## AgGeTaO5 (C2/c), Pt substituting for Ag, 1 in 4
r²SCAN+rVV10 results
net spin magnetic moment per cell: 1 Bohr magnetons
largest local magnetic moment (spin contribution): 0.680 Bohr magnetons

## ordered Mg$_{0.25}$Zn$_{0.75}$O (I4/mmm), neutral Va$_{\mathrm{Mg}}$ defect, 40-atom supercell
r²SCAN results
remark: doubtful
net spin magnetic moment per cell: 0.410 Bohr magnetons
largest local magnetic moment (spin contribution): 0.044 Bohr magnetons

## InGa$_3$Al$_2$N$_6$ (P31m), neutral Va$_{\mathrm{N}}$ defect (next to 2 Al, 1 Ga and 1 In), 36-atom supercell
LDA results
remark: doubtful
net spin magnetic moment per cell: 0.004 Bohr magnetons
largest local magnetic moment (spin contribution): 0.000 Bohr magnetons

## Ga$_4$Al$_2$P$_3$Sb$_3$ (Pm), neutral Va$_{\mathrm{Sb}}$ defect (next to 1 Al and 3 Ga), 24-atom supercell
LDA results
remark: doubtful
net spin magnetic moment per cell: 0.237 Bohr magnetons
largest local magnetic moment (spin contribution): 0.030 Bohr magnetons

## InGa$_2$As$_3$ (Pmm2), neutral As$_{\mathrm{In}}$ defect, 24-atom supercell
AM05 results
net spin magnetic moment per cell: 0.000 Bohr magnetons
largest local magnetic moment (spin contribution): 0.000 Bohr magnetons

## Cr$_2$TiO$_4$ (Fddd), neutral O$_{\mathrm{i}}$ defect, 28-atom supercell
GGA-PBEsol results
net spin magnetic moment per cell: 0.000 Bohr magnetons
largest local magnetic moment (spin contribution): 2.858 Bohr magnetons

## MnCrF$_5$ (C2/c), Ga$_{\mathrm{Mn}}$ defect, substitution level 1/4
r²SCAN results
net spin magnetic moment per cell: 28 Bohr magnetons
largest local magnetic moment (spin contribution): 4.331 Bohr magnetons

## baddeleyite TiO$_2$, Fe$_{\mathrm{Ti}}$ defect, substitution level 1/16
LDA+U results
net spin magnetic moment per cell: 4 Bohr magnetons
largest local magnetic moment (spin contribution): 3.712 Bohr magnetons